DFT results

When rock salt cesium hydride (space group No. 225) is calculated with r²SCAN+rVV10, the volume of the conventional unit cell is 250.4 Å³ and the number of atoms in the cell is 8. When Bi2Te2Se (space group No. 166) is calculated with PBE+D3(BJ), the volume of the conventional unit cell (hexagonal axes, Z = 3) is 475.8 Å³ and the volume per atom is 31.72 Å³. When Sr2Sn (space group Pnma) is calculated with MACE-MPA-0 (machine-learned potential), the volume of the conventional unit cell is 453.8 Å³ and the number of atoms in the cell is 12. When BaMg2P2 (space group Fddd) is calculated with DFT (PBEsol), the volume of the conventional unit cell is 995.4 Å³ and the number of formula units Z is 8. When Ba5SSe4 (space group Immm) is calculated with MACE-MPA-0 (machine-learned potential), the volume of the conventional unit cell (20 atoms) is 728.4 Å³ and the volume per atom is 36.42 Å³. When Ag2BiAsSnS6 (space group P312) is calculated with DFT-LDA, the volume of the conventional unit cell (Z = 1) is 226.4 Å³. We ran r2SCAN meta-GGA on Ba2Cu3O5 (space group Cmmm) and found that its volume of the conventional unit cell (20 atoms) is 298.8 Å³ and its volume per atom is 14.94 Å³. We ran r²SCAN+rVV10 on TlCu2TaTe4 (space group No. 40) and found that its volume of the conventional unit cell is 942.4 Å³, its number of formula units Z is 4 and its volume per atom is 29.45 Å³.